First-principles data

Task: estimate the r2SCAN+rVV10 result for GeS$_{2}$ (germanium disulfide) (No. 137).
Answer: density 3.42 g/cm³, energy above competing phases 26 meV/atom and cohesive energy 3.78 eV/atom
Experimentally, GeS2 (orthorhombic, Fdd2) has a density of 2.94 g/cm³ (single crystal). Experimentally, GeS2 (phase not stated) has a cohesive energy of 3.63 eV per atom (heats of formation).

Task: estimate the r2SCAN result for YNiMn$_{2}$O$_{6}$ (No. 71).
Answer: density 5.79 g/cm³, cohesive energy 5.54 eV/atom and states at Fermi level 0.15 per eV per atom

Q: What does HSE06 give for ZrB$_{2}$O$_{4}$F$_{2}$ (No. 38)?
A: The electronic permittivity is 2.31, the lowest optical vibration at Γ is -5 cm⁻¹ and the highest vibration at Γ, with the longitudinal shift is 1570 cm⁻¹.

Q: What does PBE give for Ta$_{4}$NbC$_{5}$ (No. 12)?
A: The density of states within about 0.4 eV of the Fermi level is 0.328 states/eV per atom.

Q: What does r2SCAN give for CoSi2 on Si, type B, 1/3 P in plane 2, doped to 3 × 10²⁰ cm⁻³?
A: The electron barrier is 0.236 eV, the Fermi level's depth in the slab's own bands is 0.00 eV and the log10 of the p-type contact resistivity is -8.49 Ω cm².

Q: What does r2SCAN+rVV10 give for Cs2LiLaI6 (I4/m)?
A: The change of the mean refractive index with pressure is 45.87 10⁻³ per GPa, the largest stress-optic coefficient is 13.85 per TPa, the largest acousto-optic figure of merit for longitudinal sound is 57.94 10⁻¹⁵ s³/kg and the largest Brillouin figure n⁷p²/ρv is 511 10⁻⁹ m² s/kg.

Task: estimate the PBE result for LaPd3Be (Pm-3m).
Answer: volume 17.9 Å³/atom

Task: estimate the HSE06 result for NaSnN (P63mc).
Answer: calculated band gap 1.74 eV